Computed values

* Mg8In2Ga [Immm, no. 71]: DFT-r2SCAN reflectance (450 nm) 82 %, reflectance (550 nm) 79 %, reflectance (633 nm) 77 %, reflectance (650 nm) 77 %
* La2Pt2Zn3 [C2/m, no. 12]: DFT-r2SCAN reflectance (450 nm) 50 %, reflectance (550 nm) 55 %, reflectance (633 nm) 58 %, reflectance (650 nm) 58 %
* Y3Ni2Ga4 [C2/m, no. 12]: DFT-r2SCAN reflectance (450 nm) 46 %, reflectance (550 nm) 49 %, reflectance (633 nm) 55 %, reflectance (650 nm) 56 %
* Sr2Mg4Zn3Ga [P-4m2, no. 115]: DFT-r2SCAN reflectance (450 nm) 57 %, reflectance (550 nm) 70 %, reflectance (633 nm) 77 %, reflectance (650 nm) 76 %